Computed values

At the PBEsol level, zinc-blende CdS (space group F-43m) shows a shear modulus (VRH average) of 17.50 GPa, a polycrystalline Young's modulus (Hill) of 47.94 GPa, an elastic modulus C11 of 74.14 GPa, an elastic modulus C12 of 54.88 GPa and an elastic modulus C44 of 26.09 GPa. In experiments on CdS (P63mc), the shear modulus is 15 GPa and the Young's modulus is 42 GPa.